Computed values

crystal; symmetry; method; ρ(300 K) [μΩ-cm]
Cu3Sc2Y3; Immm, no. 71; r2SCAN; 53.0
MgRh5; P-62m; r2SCAN; 30.6